We ran PBEsol on B2 ZrRu (Pm-3m) and found that its room-temperature resistivity is 6 μΩ cm.
We ran PBEsol on L12 ScGa3 (Pm-3m) (on the lattice of ScAl3) and found that its room-temperature resistivity is 13 μΩ cm.
We ran PBEsol on Li (Im-3m) (-0.75% biaxial strain in the (111) plane) and found that its room-temperature resistivity is 11 μΩ cm. When unstrained Li (bcc, Im-3m) is measured, the resistivity is 8.55 μΩ cm (273 K).
When AgAl3 (Cmmm) is calculated with PBEsol, the room-temperature resistivity is 6 μΩ cm.